In(101) on CaF2(110) (fluorite structure) was studied in r2SCAN+rVV10 with HSE06 band edges, where its electron barrier equals 3.72 eV.

Within r2SCAN+rVV10 with HSE06 band edges, I4/mcm CoSn2(110) on P-1 HfZrO4(110) [baddeleyite (110)] (remark: this method failed a lab check: a barrier's change between two metals on one substrate) is found to have an electron barrier of 1.71 eV and a hole barrier of 3.66 eV.

Within r2SCAN+rVV10 with HSE06 band edges, the thortveitite-type Y₂Si₂O₇(111)/In(101) interface is found to have an electron barrier of 2.09 eV.

P-6m2 WN(10-12) on Fd-3m Ge(100) was studied in r2SCAN+rVV10 with HSE06 band edges (remark: this method failed a lab check: a barrier's change between two metals on one substrate), where its electron barrier equals 0.511 eV and its hole barrier equals 0.160 eV.

Sn_Si substitutional impurity at the CoSi₂(001)∥Si(001) interface, sevenfold-coordinated variant (2D concentration of 1.69×10¹⁴ atoms per cm²) was studied in r2SCAN meta-GGA (remark: a lone dopant may differ; an idealized interface; this method failed its lab check), where its electron barrier equals 0.47 eV and its hole barrier equals 0.30 eV.

Within r2SCAN+rVV10 with HSE06 band edges, TaS₂(0001) (P6₃/mmc)/GaN(0001)A (P6₃mc), fit 2 (remark: this method failed a lab check: a barrier's change between two metals on one substrate) is found to have an electron barrier of 0.562 eV and a hole barrier of 2.64 eV.

La₂BiO₂(101) (I4/mmm)/SeO₂(100) (P4₂/mbc) was studied in r2SCAN+rVV10 with HSE06 band edges (remark: this method failed a lab check: a barrier's change between two metals on one substrate), where its electron barrier equals 2.11 eV and its hole barrier equals 2.90 eV.

Within r2SCAN with HSE06 band edges, AlGaN₂(0001) contacted by HfZn₂ (remark: this method failed its lab check) is found to have an electron barrier of 1.27 eV and a hole barrier of 2.92 eV.

Within r2SCAN+rVV10 with HSE06 band edges, the HfO₂(110) (polar orthorhombic hafnia type)/Bi(0001) interface is found to have an electron barrier of 3.04 eV.

Within r2SCAN+rVV10 with HSE06 band edges, TmAu(110) (Pm3̄m)/CdS(112̄0) (P6₃mc) (remark: this method failed a lab check: a barrier's change between two metals on one substrate; 4f levels left out) is found to have an electron barrier of -0.201 eV and a hole barrier of 2.39 eV.

Within r2SCAN+rVV10 with HSE06 band edges, P63/mmc Ru(0001) on Fm-3m LiH(100), fit 2 (remark: this method failed a lab check: a barrier's change between two metals on one substrate) is found to have an electron barrier of -0.0112 eV and a hole barrier of 3.97 eV.

Within r2SCAN with HSE06 band edges, Nb on Cd2SeTe(001) (remark: this method failed a lab check: a barrier's change between two contacts on one III–V crystal; this method failed a lab check: a barrier's change between two nitrides or other such compounds on Si or Ge) is found to have an electron barrier of 0.0207 eV and a hole barrier of 1.08 eV.